CsNi25Sn5Te10 (space group P4/mmm)
functional: r2SCAN+rVV10
remark: the magnetic order is undecided
magnetic moment per formula unit: 2.56 μB

Ba3LaAs3 (space group R3c)
functional: r2SCAN+rVV10
total magnetic moment per formula unit: 0.00 μB

LiAcPuO5 (space group C2/c)
functional: r2SCAN
net magnetic moment per formula unit: 0.00 μB

RuO$_4$ (space group I$\bar{4}$3m, no. 217)
functional: r2SCAN+rVV10
total magnetic moment: 0.00 μB/formula unit